PBE predicts that Li4AgCl5 in I4/mmm has a unit-cell volume of 372.2 Å³ and a number of formula units Z of 2.

SevenNet-l3i5 (machine-learned potential) predicts that Y₂InHf₂N₅ in R3̄m, #166 has a unit-cell volume (hexagonal axes) of 428.4 Å³ and a number of atoms in the cell of 30.

PBE gives PbSi₅C₃Ge₃ in P3m1, #156 a unit-cell volume of 193.1 Å³, a number of atoms in the cell of 12 and a volume per atom of 16.09 Å³.

r2SCAN+U predicts that MnTi2S6 in P-3m1 has a unit-cell volume of 183.5 Å³, a number of formula units Z of 1 and a volume per atom of 20.39 Å³.

PET-OMat-S+D3(BJ) (machine-learned potential) predicts that GaB₃N₃P in Pmm2, #25 has a unit-cell volume of 95.24 Å³ and a number of atoms in the cell of 8.

r²SCAN gives Cs₂CdPdF₆ in Fm3̄m, #225 a unit-cell volume (40 atoms) of 696.8 Å³.

PBEsol predicts that Hf₁₂Co₃Pt in Fm3̄, #202 has a unit-cell volume (Z = 4) of 1166 Å³.

PBEsol gives AlB₇P₈ in P3m1, #156 a unit-cell volume (16 atoms) of 201.3 Å³.